Computed values

| compound | symmetry | method | heat capacity C_v at 50 K [J/(mol K)] | heat capacity C_v at 100 K [J/(mol K)] | heat capacity C_v at 200 K [J/(mol K)] | heat capacity C_v at 298 K [J/(mol K)] | heat capacity C_v at 600 K [J/(mol K)] | heat capacity C_v at 1000 K [J/(mol K)] |
|---|---|---|---|---|---|---|---|---|
| SrAg2O4 | I41/a, no. 88 | r²SCAN | 26.6 | 65.1 | 114.1 | 139.3 | 163.8 | 170.8 |
| SrHPO3·H2O | P21/c | r2SCAN+rVV10 | 27.0 | 62.1 | 99.9 | 125.1 | 168.3 | 191.7 |
| filled skutterudite CeFe4P12 | - | r²SCAN | 26 | 116 | 279 | 347 | 403 | 416 |
| Ba2PO3N | Pnma, no. 62 | r²SCAN | 39.2 | 74.9 | 109.2 | 129.5 | 157.5 | 168.0 |
| YPt2In | P63/mmc, no. 194 | r²SCAN | 47.6 | 79.2 | 94.0 | 97.2 | 99.2 | 99.6 |
| MgZn2Te3 | Cc, no. 9 | r2SCAN+rVV10 | 60.6 | 106.2 | 135.6 | 142.8 | 148.2 | 148.8 |
| MnHfSb2O8 | Cmmm, no. 65 | r2SCAN+U | 29 | 88 | 175 | 224 | 276 | 290 |
| BiZn2VO6 | P-1, no. 2 | r²SCAN | 44 | 97 | 161 | 195 | 231 | 242 |